When N3Ta2Ti (Amm2) is calculated with PBEsol+DMFT, the electronic heat capacity coefficient γ is 7.962 mJ/(mol K²).
When V4SnN2Se (P-6m2) is calculated with PBEsol+DMFT, the electronic heat capacity coefficient γ is 40.800 mJ/(mol K²).
We ran PBEsol+DMFT on Ni3GeSe4 (Pc) and found that its electronic heat capacity coefficient γ is 25.032 mJ/(mol K²).
We ran PBEsol+DMFT on Rh3W (P63/mmc) and found that its electronic heat capacity coefficient γ is 7.928 mJ/(mol K²).